Calculated properties

| Formula | Space group | System | Functional | Remark | Result |
|---|---|---|---|---|---|
| BiAlNi2Ti2 | I-42d | substitutional O impurity at the Bi site (OBi) | r2SCAN with HSE06 band edges | - | no-phonon line energy for hole trapping by the defect in charge state 0 0.43 eV; lattice relaxation energy for hole capture by the 0 charge state 0.09 eV; emission peak energy for radiative hole capture in charge state 0 0.35 eV; emission FWHM at 300 K for hole capture in charge state 0 0.16 eV |
| CaGeB2O6 | R-3 | substitutional Be impurity at the B site (BeB) | r2SCAN with HSE06 band edges | further charges may be stable | 0–0 transition energy for electron capture starting from charge state 0 4.67 eV; relaxation energy E_rel (electron capture, initial charge 0) 1.34 eV; ⟨ħω⟩ (e⁻ capture, initial q = 0) 79 meV; lower bound on the Huang–Rhys factor S for electron capture in charge state 0 16.8; classical CC-diagram barrier to nonradiative electron trapping by a defect of charge 0 2.07 eV; free-to-bound emission peak (radiative electron capture, initial q = 0) 3.33 eV |
| V2Te2O9 | P2_1/c | substitutional Cl impurity at the O site (Cl_O), atomic position 4e: 0.19, 0.64, 0.95 | r2SCAN with HSE06 band edges | - | no-phonon line energy for hole trapping by the defect in charge state 0 2.14 eV; lattice relaxation energy for hole capture by the 0 charge state 0.66 eV; mean phonon energy ħω for hole capture at q = 0 69 meV; lower-bound Huang-Rhys factor for capture of a hole by the defect with charge 0 9.6; ΔEb (classical, nonradiative hole capture, q = 0) 0.83 eV; emission peak energy for radiative hole capture in charge state 0 1.48 eV |
| IrRhTi2As2 | Pm | substitutional S impurity at the As site (SAs), site 1b, x/a = 0.12, y/b = 0.5, z/c = 0.88 | r2SCAN with HSE06 band edges | further charges may be stable | no-phonon line energy for hole trapping by the defect in charge state 0 1.44 eV; lattice relaxation energy for hole capture by the 0 charge state 0.04 eV; emission peak energy for radiative hole capture in charge state 0 1.41 eV; emission FWHM at 300 K for hole capture in charge state 0 0.10 eV |